Computed values

LaH2Cl (space group C2/m) by PET-MAD-S 1.6+D3(BJ) (machine-learned potential) => unit cell volume 276.1 Å³, number of formula units Z 4
orthorhombic CdIrRuTi (space group Imm2) by PBEsol => unit cell volume (8 atoms) 121.0 Å³
laitakarite (Bi4Se3) (space group R-3m) by GFN1-xTB (tight binding) => unit cell volume (hexagonal axes) 576.6 Å³, number of atoms in the cell 21, volume per atom 27.46 Å³
tetragonal IrOsTi3 (space group I4mm) by r2SCAN => unit cell volume (30 atoms) 450.0 Å³
TiGeO4 (space group Cmmm) by r2SCAN+U => unit cell volume 118.8 Å³, number of atoms in the cell 12, volume per atom 9.900 Å³
orthorhombic Ga5N3PSb (space group Imm2) by PET-OMat-S (machine-learned potential) (remark: doubtful: it relaxed to a cell whose proportions differ from the given one's by over 8%) => unit cell volume (20 atoms) 326.7 Å³, volume per atom 16.34 Å³
monoclinic FLiO2Se (space group P21/m) by SevenNet-0 (machine-learned potential) (remark: doubtful: it relaxed to a cell whose proportions differ from the given one's by over 8%) => unit cell volume 152.6 Å³, number of atoms in the cell 10
LiMg14SbO16 (space group P4/mmm) by PBEsol => unit cell volume 313.1 Å³, number of atoms in the cell 32
monoclinic AlBa4O8Ta (space group P21/c) by r2SCAN => unit cell volume 924.6 Å³, number of formula units Z 4
monoclinic CrMnO6Y2 (space group P21/c) by r2SCAN => unit cell volume 220.8 Å³, number of atoms in the cell 20
B1 PbS by PBEsol => unit cell volume (8 atoms) 205.6 Å³
L12 Rh3Ta by BEEF-vdW => unit cell volume (4 atoms) 59.60 Å³
orthorhombic Ag2BaS4Sn (space group I222) by r2SCAN => unit cell volume (16 atoms) 406.2 Å³, volume per atom 25.39 Å³
cubic inverse perovskite Ca3GeO by PBE => unit cell volume (Z = 1) 106.2 Å³
pyrochlore Lu2Ge2O7 (space group Fd-3m) by r2SCAN+rVV10 => unit cell volume 939.0 Å³, number of formula units Z 8
HBO2 (space group P32) by r2SCAN+rVV10 => unit cell volume (12 atoms) 79.56 Å³